r2SCANh run on Ti₂HfO₆ [P3̄, trigonal] finished: total magnetic moment per formula unit = 0.00 μB